Sn2Si5 [C2/m] by hybrid DFT (HSE06) => unit cell volume 666.4 Å³, number of formula units Z 4
Fr2LiSbAt6 [Fm-3m] by r2SCAN+rVV10 => unit cell volume (Z = 4) 1822 Å³, volume per atom 45.56 Å³
CuV2(PO4)3 [C2] by r2SCAN+U => unit cell volume (72 atoms) 882.7 Å³
ThSbI [F-43m] by r2SCAN+rVV10 => unit cell volume 428.9 Å³, number of atoms in the cell 12